Compound; Symmetry; Method; Valence spin splitting [meV]; Valence spin splitting coefficient α [eV Å]; Conduction spin splitting [meV]; Conduction spin splitting coefficient α [eV Å]
O6 Sr1 W1 Zr1; P-31c; r²SCAN + spin-orbit coupling; 0.00; 0.00; 0.00; 0.00